## TlSeS (P2_1/c, No. 14)
DFT-LDA results
remark: doubtful
mean electron mass: 0.86 electron masses

## rocksalt HgSe, initial space group I4/mmm
r²SCAN results
energy of formation: -0.12 eV per atom
lab value: HgSe (sphalerite, F-43m): formation enthalpy = -58.6 kJ/mol

## C6H9KO8 (P21)
HSE results
calculated band gap: 6.32 eV

## Na2PdS2 (Cmc21), neutral Na vacancy, site 4a at 0 0.07 0, Na-rich
r²SCAN results
unrelaxed formation energy: 2.88 eV

## Mg2SnI6 (C2/m)
r2SCAN+rVV10 results
nearest neighbours (Mg–I): 2.92 Å
nearest neighbours (Sn–I): 3.15 Å

## NaCl-type SrTe, Li at the Sr position (Li_Sr)
r2SCAN+rVV10 with HSE06 band edges results
remark: further charges may be stable
zero phonon line (electron capture at charge 0): 2.14 eV
relaxation energy (electron capture at charge 0): 0.28 eV
mean phonon energy (electron capture at charge 0): 18 meV
lower bound on the Huang Rhys factor (electron capture at charge 0): 15.2
classical barrier to nonradiative capture (electron capture at charge 0): 3.13 eV
emission peak if radiative (electron capture at charge 0): 1.86 eV

## TlAcSe2 (R-3m, No. 166), (11-20) surface, 4.5 Å thick layer
GGA-PBEsol results
surface ionization energy: 4.59 eV

## CdSbS2Cl (Pnma), Sb vacancy
HSE results
transition level above valence band (+3/+1): 0.42 eV
transition level below conduction band (+3/+1): 1.99 eV
transition level above valence band (+1/-1): 1.16 eV
transition level below conduction band (+1/-1): 1.25 eV
transition level above valence band (-1/-3): 1.18 eV
transition level below conduction band (-1/-3): 1.23 eV

## LaRh2(110) [Fd-3m] deposited on CdSe(110) [F-43m]
r2SCAN+rVV10 with HSE06 band edges results
remark: this method failed a lab check: a barrier's change between two metals on one substrate
electron barrier: -0.31 eV
hole barrier: 1.70 eV

## TlLi2RbBr6 (R3, No. 146)
r2SCAN+rVV10 results
electrons per atom (filled shells, Rb 4p): 6.0
band centre from the valence band top (filled shells, Rb 4p): -8.94 eV
electrons per atom (filled shells, Tl 6s): 1.2
band centre from the valence band top (filled shells, Tl 6s): -5.31 eV
electrons per atom (filled shells, Tl 6p): 1.4
electrons per atom (filled shells, Br 4p): 5.5

## ternary skutterudite Ge3Ir2S3, Ir vacancy defect (Vac_Ir), 18f site at (0.0, 0.5, 0.75)
r2SCAN with HSE06 band edges results
remark: further charges may be stable
emission width at 300 K (hole capture at charge -2): 0.25 eV

## In2S3 (Cc, No. 9)
r2SCAN+rVV10 results
energy above hull: 67 meV/atom
cohesive energy: 3.61 eV/atom
density: 4.18 g/cm³
lab value: In2S3 (I41/amd): cohesive energy = 3.45 eV per atom (heats of formation); In2S3 (β, I41/amd): density = 4.63 g/cm³ (300 K)